DFT results

rev-vdW-DF2 gives Cr3MnSe8 (R-3m) (-1.5% biaxial strain in the (0001) plane) a strain perpendicular to the (0001) plane of 1.750 %.
r²SCAN gives vanadium digermanide (P6_222) (+1% isotropic strain within the (0001) plane) a strain perpendicular to the (0001) plane of -0.355 %.
r²SCAN predicts that Fe3Ir (P63/mmc) (+3% biaxial strain in the (0001) plane) has a strain perpendicular to the (0001) plane of -1.651 %.
PBEsol predicts that Fe4NiGa2 (R-3m) (+0.75% isotropic strain within the (0001) plane) has a strain perpendicular to the (0001) plane of -0.410 %.
HSE06 gives In6AlAs6P (R3m) (-3% biaxial strain in the (0001) plane) a strain perpendicular to the (0001) plane of 1.777 %.
r2SCAN+D3(BJ) predicts that laitakarite (Bi4Se3) (+1% isotropic strain within the (0001) plane) has a strain perpendicular to the (0001) plane of -1.367 %.
r2SCAN+rVV10 predicts that Ge6SSeTe4 (P3m1) (-2% isotropic strain within the (0001) plane) has a strain perpendicular to the (0001) plane of 2.677 %.
PBEsol predicts that cuprous chromite (P6_3/mmc) (+1.5% isotropic strain within the (0001) plane) has a strain perpendicular to the (0001) plane of -0.882 %.